Calculated properties

compound & space group & functional & result \\
\hline
FeCoAl & No. 156 & PBEsol & unit-cell volume 66.61 Å³; number of atoms in the cell 6; volume per atom 11.10 Å³ \\
KNbMoO$_6$ & No. 11 & r2SCAN & unit cell volume 248.4 Å³; number of formula units Z 2 \\
NbNiSi$_4$ & No. 166 & PET-OMat-S (machine-learned potential) & cell volume (hexagonal axes, 18 atoms) 270.9 Å³ \\
TaIrCoCu & No. 216 & MS-PBEl & unit cell volume 214.3 Å³; number of formula units Z 4 \\